Calculated properties

| Crystal | Space group | Theory | Plasma frequency [eV] | Rms Fermi velocity [×10⁵ m/s] | Resistivity times mean free path [×10⁻¹⁶ Ω m²] | Lowest plasma frequency [eV] | Highest plasma frequency [eV] | Resistivity times mean free path along best axis [×10⁻¹⁶ Ω m²] |
|---|---|---|---|---|---|---|---|---|
| Sc-Ru-Au compound Sc2RuAu | P4/mmm | DFT (r2SCAN) | 5.54 | 6.35 | 11.3 | 4.65 | 6.98 | 7.62 |
| ordered Ba0.5Sr0.5Al2 | Imm2 | DFT (r2SCAN) | 2.09 | 5.74 | 68.0 | 1.59 | 2.63 | 45.8 |
| ScHfB4 (scandium hafnium boride) | P6/mmm | DFT (r2SCAN) | 5.51 | 7.36 | 12.2 | 5.48 | 5.52 | 11.9 |
| Ni-Rh-Cu compound Ni2RhCu5 | C2/m | DFT (r2SCAN) | 3.13 | 2.13 | 13.2 | 2.67 | 3.53 | 10.1 |
| Sc3Ru3As2P | P-62m | DFT (r2SCAN) | 3.96 | 5.63 | 18.4 | 1.33 | 6.59 | 6.84 |
| Y3Ir2Si4 | C2/m | DFT (r2SCAN) | 3.76 | 4.33 | 16.6 | 2.22 | 5.04 | 9.87 |
| Sc-Au-Ga compound Sc8AuGa2 | C2/m | DFT (r2SCAN) | 1.20 | 1.38 | 53.0 | 0.99 | 1.48 | 35.6 |
| Ce-Ni-Ga compound CeNiGa2 | Cmmm | DFT (r2SCAN) | 3.32 | 3.25 | 16.1 | 1.73 | 3.95 | 11.4 |